{"compound": "Sc₄GeBiTe₂", "space_group": "P2/m, No. 10", "method": "r²SCAN+rVV10", "bulk modulus [GPa]": 70}
{"compound": "Ni₁₄GaSn", "space_group": "P4/mmm, No. 123", "method": "DFT (r2SCAN)", "Ni 3d projected DOS at the Fermi level (states/eV per Ni atom)": 1.12, "Ga 4s projected DOS at the Fermi level (states/eV per Ga atom)": 0.065, "Ga 4p projected DOS at the Fermi level (states/eV per Ga atom)": 0.18, "Sn 5s projected DOS at the Fermi level (states/eV per Sn atom)": 0.047, "Sn 5p projected DOS at the Fermi level (states/eV per Sn atom)": 0.22}
{"compound": "WC-type NbN", "space_group": "P-6m2", "system": "dilute Bi solute", "method": "DFT (r2SCAN)", "remark": "it replaces Nb", "solution enthalpy at the solid solubility limit [eV]": 5.26, "volume change [Å³ per solute atom]": 8.5}
{"compound": "Li2VHO2", "space_group": "P-3m1", "method": "DFT (r2SCAN)", "m_e* (∥ ab) [m₀]": 4.5, "effective electron mass in the c direction [m₀]": 46}
{"compound": "Ba₂GeTe₂Se₂", "space_group": "P2₁/m, No. 11", "system": "vacancy on the Te sublattice, site 2e at 0.61 0.25 0.91", "method": "hybrid DFT (HSE06)", "remark": "further charges may be stable", "E(+1/0) - E_VBM [eV]": 0.18, "donor ionization energy (+1/0) [eV]": 1.37}
{"compound": "MgZnTe₂", "space_group": "P4̄m2, No. 115", "method": "hybrid DFT (HSE06)", "lowest zone-center optical phonon frequency (negative if imaginary) [cm⁻¹]": 45.07}
{"compound": "Hf₃Ti₃NiSb₂", "space_group": "P6̄2m, No. 189", "method": "DFT (r2SCAN)", "modulus of the titanium nuclear quadrupole coupling e²Qq/h [MHz]": 6.88, "highest-frequency Ti NQR line [MHz]": 1.38, "EFG V_zz (Ni) [×10²¹ V/m²]": 2.41, "asymmetry parameter of the electric field gradient at Ni": 0.08, "modulus of the nickel nuclear quadrupole coupling e²Qq/h [MHz]": 9.43, "highest-frequency Ni NQR line [MHz]": 4.72}
{"compound": "La2YS3", "space_group": "I4/mmm", "method": "DFT (r2SCAN)", "ΔE_f [eV per atom]": -2.35}
{"compound": "K₄CdSbAs", "space_group": "R3m, No. 160", "method": "hybrid DFT (HSE06)", "computed E_g (direct) [eV]": 1.30, "computed E_g (with SOC) [eV]": 1.15}
{"compound": "ZnV₂S₄", "space_group": "Ima2, No. 46", "method": "DFT (r2SCAN)", "magnetic moment [μB per atom]": 0.57}
{"compound": "U₂SiO₈·2H₂O", "space_group": "Fddd, No. 70", "method": "DFT (r2SCAN)", "K/G": 2.05, "longitudinal wave speed c_L [km/s]": 4.44, "v_t [km/s]": 2.41, "average sound velocity [km/s]": 2.69, "Θ_D [K]": 343, "amorphous limit of the lattice thermal conductivity [W/(m K)]": 0.95}
{"compound": "Sc3Ge2", "space_group": "P4/mbm", "method": "DFT (r2SCAN)", "plasma frequency along the a axis [eV]": 3.5, "plasma energy along the c axis [eV]": 1.8}
{"compound": "YRuB4", "space_group": "Pbam", "method": "DFT (r2SCAN)", "Y 4d projected DOS at the Fermi level (states/eV per Y atom)": 0.11, "Ru 4d projected DOS at the Fermi level (states/eV per Ru atom)": 0.38, "B 2p projected DOS at the Fermi level (states/eV per B atom)": 0.070}
{"compound": "Cs₃Na₂I₃Cl₂", "space_group": "I4/mmm, No. 139", "method": "r²SCAN+rVV10", "m_e* (∥ ab) [m₀]": 0.40, "effective electron mass in the c direction [m₀]": 0.33}
{"compound": "ZrMo₂O₈(001)/Sr₂Nb₂O₇(010) junction", "method": "r²SCAN+rVV10 with HSE06 band edges", "valence band discontinuity ΔE_v (positive if higher in ZrMo₂O₈) [eV]": -0.59, "conduction band discontinuity ΔE_c (positive if higher in ZrMo₂O₈) [eV]": -0.31}
{"compound": "TiCrSi", "space_group": "P6̄2m, No. 189", "method": "r²SCAN + spin-orbit coupling", "MCA constant [MJ/m³]": -0.42, "magneto-crystalline anisotropy energy E_MCA [meV per magnetic atom]": -0.11, "spin magnetization [T]": 0.36}
{"compound": "NiAs-type NbS (0001)", "system": "half a layer of S termination above Nb", "method": "DFT (r2SCAN)", "direction-averaged surface stress (tensile positive) [N/m]": 1.8}
{"compound": "Y₂AuMg", "space_group": "Fm3̄m, No. 225", "method": "PET-MAD-S 1.6 (machine-learned potential)", "remark": "without LO-TO splitting", "highest phonon wavenumber at q = 0 (without LO–TO splitting) [cm⁻¹]": 233}
{"compound": "Mg₂IrCu₃", "space_group": "R3̄m, No. 166", "method": "DFT (LDA)", "cell volume per atom [Å³/atom]": 13.9}
{"compound": "ε-Cu₃Sn", "space_group": "Cmcm, No. 63", "method": "DFT (r2SCAN)", "Cu rms displacement from equilibrium along a, ⟨u_a²⟩^(1/2), at 298 K [Å]": 0.108, "root-mean-square displacement of copper atoms along b at 298 K [Å]": 0.111, "rms displacement of Cu along c at 298 K [Å]": 0.091, "Sn rms displacement from equilibrium along a, ⟨u_a²⟩^(1/2), at 298 K [Å]": 0.083, "root-mean-square displacement of tin atoms along b at 298 K [Å]": 0.087, "rms displacement of Sn along c at 298 K [Å]": 0.088}
{"compound": "CsAlSe₂", "space_group": "C2/c, No. 15", "system": "on the lattice of CsGaSe2", "method": "DFT-PBEsol", "harmonic average of the effective mass of holes over crystal directions [m₀]": 1.375, "G_Hill [GPa]": 7.51, "polycrystalline Young's modulus (Hill) [GPa]": 19.17, "Voigt-Reuss-Hill Poisson ratio ν_VRH": 0.277, "polycrystalline longitudinal sound velocity [km/s]": 2.479}
{"compound": "PdO₂F₂", "space_group": "P1̄, No. 2", "method": "r²SCAN+rVV10", "cell volume per atom [Å³/atom]": 12.2}
{"compound": "NiGaS2", "space_group": "R3m", "method": "DFT (r2SCAN)", "electronic density of states at the Fermi level N(E_F) [per eV per atom]": 0.40}
{"compound": "Ba₂ZnHfSe₅", "space_group": "Cmc2₁, No. 36", "method": "r²SCAN+rVV10", "P_sp [μC/cm²]": 22.3, "upper bound on the polarization switching barrier [meV per atom]": 88.9, "upper bound on the polar well depth [meV per atom]": 88.9, "intrinsic coercive field E_c (upper bound) [MV/cm]": 46.0, "energy difference ΔE (non-polar reference minus polar structure) [meV per atom]": 88.9}